Computed values

r²SCAN gives YAl2Ge2 (P-3m1) a phonon energy ħω below which 50% of the resistivity ρ(77 K) arises of 13 meV.
r²SCAN predicts that Zr$_2$InN MAX phase has a phonon energy ħω below which 50% of the resistivity ρ(77 K) arises of 15 meV.
r²SCAN gives BaCuSn$_2$ (Cmcm) a phonon energy ħω below which 50% of the resistivity ρ(77 K) arises of 8.5 meV.
r²SCAN predicts that PdBi (P6$_3$/mmc) has a phonon energy ħω below which 50% of the resistivity ρ(77 K) arises of 7.1 meV.
r²SCAN predicts that AlTi$_3$N$_4$ (Pm$\bar{3}$m) has a phonon energy ħω below which 50% of the resistivity ρ(77 K) arises of 21 meV.
r²SCAN predicts that tetragonal diplatinum silicide has a phonon energy ħω below which 50% of the resistivity ρ(77 K) arises of 9.3 meV.
r²SCAN predicts that TmAgSn (P6$_3$mc) has a phonon energy ħω below which 50% of the resistivity ρ(77 K) arises of 10 meV.
r²SCAN gives BaPtSi (P2$_1$3) a phonon energy ħω below which 50% of the resistivity ρ(77 K) arises of 10 meV.
PBEsol + SOC gives PaO2 (Fm-3m) a phonon energy ħω below which 50% of the resistivity ρ(77 K) arises of 18 meV.
r²SCAN predicts that Sc3ZnO (Pm-3m) has a phonon energy ħω below which 50% of the resistivity ρ(77 K) arises of 22 meV.
r²SCAN gives Nd2Zn5Sn (Cmcm) a phonon energy ħω below which 50% of the resistivity ρ(77 K) arises of 10 meV.
r²SCAN gives L12 Pt$_3$Zn (Pm$\bar{3}$m) a phonon energy ħω below which 50% of the resistivity ρ(77 K) arises of 11 meV.
PBEsol + SOC predicts that Pt$_5$TlSi (P4/mmm) has a phonon energy ħω below which 50% of the resistivity ρ(77 K) arises of 8.7 meV.
r²SCAN gives D019 titanium trialuminide a phonon energy ħω below which 50% of the resistivity ρ(77 K) arises of 21 meV.
r²SCAN gives Ca$_4$PtZn$_3$ (Pmm2) a phonon energy ħω below which 50% of the resistivity ρ(77 K) arises of 9.7 meV.
r²SCAN gives NiAs-type IrSb a phonon energy ħω below which 50% of the resistivity ρ(77 K) arises of 6.7 meV.
r²SCAN gives HfCuSn (P63mc) a phonon energy ħω below which 50% of the resistivity ρ(77 K) arises of 11 meV.
GGA-PBEsol predicts that Ti$_5$As$_3$ (Pnma) has a phonon energy ħω below which 50% of the resistivity ρ(77 K) arises of 14 meV.
r²SCAN gives Y$_5$Ge$_3$ (P6$_3$/mcm) a phonon energy ħω below which 50% of the resistivity ρ(77 K) arises of 12 meV.
r²SCAN predicts that Sc$_3$SnB (Pm$\bar{3}$m) has a phonon energy ħω below which 50% of the resistivity ρ(77 K) arises of 20 meV.
r²SCAN predicts that Y2PdCuGa4 (Amm2) has a phonon energy ħω below which 50% of the resistivity ρ(77 K) arises of 13 meV.
r²SCAN gives erbium monosilicide (Cmcm) a phonon energy ħω below which 50% of the resistivity ρ(77 K) arises of 13 meV.